Simulation summary

We ran r2SCAN+rVV10 on SnBi2Se [P21/m] and found that its interband ε2 (0.5 eV) is 61, its interband ε2 (0.75 eV) is 32, its interband ε2 (1 eV) is 21, its interband ε2 (1.25 eV) is 17, its interband ε2 (1.5 eV) is 17 and its interband ε2 (2 eV) is 14.

When Sc2MgRh [P4/mmm] is calculated with r2SCAN meta-GGA, the interband ε2 (0.5 eV) is 84, the interband ε2 (0.75 eV) is 41, the interband ε2 (1 eV) is 23, the interband ε2 (1.25 eV) is 18, the interband ε2 (1.5 eV) is 14 and the interband ε2 (2 eV) is 14.

We ran r2SCAN+rVV10 on BiIn2Te3 [Immm] and found that its interband ε2 (3 eV) is 15 and its interband ε2 (5 eV) is 4.2.

When YCu4Ge2 [Cmmm] is calculated with r2SCAN meta-GGA, the interband ε2 (0.5 eV) is 45, the interband ε2 (0.75 eV) is 33, the interband ε2 (1 eV) is 25, the interband ε2 (1.25 eV) is 20, the interband ε2 (1.5 eV) is 13 and the interband ε2 (2 eV) is 13.

When CaMg5Ag6 [Immm] is calculated with r2SCAN meta-GGA, the interband ε2 (3 eV) is 2.9 and the interband ε2 (5 eV) is 2.7.

We ran r2SCAN meta-GGA on Sc4TeSe2 [Cmcm] and found that its interband ε2 (0.5 eV) is 73, its interband ε2 (0.75 eV) is 41, its interband ε2 (1 eV) is 27, its interband ε2 (1.25 eV) is 20, its interband ε2 (1.5 eV) is 18 and its interband ε2 (2 eV) is 13.

When Au2Zn2Al [Pmmn] is calculated with r2SCAN meta-GGA, the interband ε2 (3 eV) is 9.5 and the interband ε2 (5 eV) is 3.8.

When Y6Rh5Pd [Cmmm] is calculated with r2SCAN meta-GGA, the interband ε2 (0.5 eV) is 83, the interband ε2 (0.75 eV) is 42, the interband ε2 (1 eV) is 29, the interband ε2 (1.25 eV) is 22, the interband ε2 (1.5 eV) is 16 and the interband ε2 (2 eV) is 8.7.

When La3RuAg2 [P2/m] is calculated with r2SCAN meta-GGA, the interband ε2 (0.5 eV) is 69, the interband ε2 (0.75 eV) is 33, the interband ε2 (1 eV) is 21, the interband ε2 (1.25 eV) is 18, the interband ε2 (1.5 eV) is 20 and the interband ε2 (2 eV) is 22.

We ran r2SCAN meta-GGA on Sc2Pt2InGa3 [Cm] and found that its interband ε2 (0.5 eV) is 46, its interband ε2 (0.75 eV) is 30, its interband ε2 (1 eV) is 22, its interband ε2 (1.25 eV) is 26, its interband ε2 (1.5 eV) is 27 and its interband ε2 (2 eV) is 20.

We ran r2SCAN meta-GGA on La2RhPd [Amm2] and found that its interband ε2 (0.5 eV) is 19, its interband ε2 (0.75 eV) is 23, its interband ε2 (1 eV) is 25, its interband ε2 (1.25 eV) is 22, its interband ε2 (1.5 eV) is 21 and its interband ε2 (2 eV) is 22.

We ran r2SCAN meta-GGA on YRh2Ga3 [P6/mmm] and found that its interband ε2 (3 eV) is 8.4 and its interband ε2 (5 eV) is 7.1.